Simulation summary

## AgAlTe2 (Amm2)
LAK results
remark: doubtful: it includes the strain energy of another functional's geometry
energy relative to the ordered I-42d structure: 120.2 meV atom⁻¹